DFT results

crystal	space group	system	method	result
Al1 In2 Mn1 S6	C2/c	at 300 K	r²SCAN	κ_lat (a axis) 1.8 W/mK; κ_lat (b axis) 1.9 W/mK; lattice thermal conductivity along the c axis 1.8 W/mK
scheelite-type AgReO4	-	at 300 K	r²SCAN	lattice thermal conductivity κ_L 0.86 W/mK; monoisotopic lattice thermal conductivity 0.87 W/mK; lattice thermal conductivity at a grain size of 100 nm 0.82 W/mK; lattice thermal diffusivity 0.38 mm²/s; volumetric heat capacity at constant volume 2.29 MJ/(m³ K); heat-capacity-weighted anharmonic linewidth (% of frequency) 6.5
Mn1 O3 Si1	Pbcn	at 300 K	r2SCAN+U	κ_lat (a axis) 1.4 W/mK; κ_lat (b axis) 1.2 W/mK; lattice thermal conductivity along the c axis 4.2 W/mK
In1 La3 Ni1 S7	P6_3	at 600 K	r²SCAN	κ_lat (a axis) 0.63 W/mK; κ_lat (b axis) 0.63 W/mK; lattice thermal conductivity along the c axis 0.96 W/mK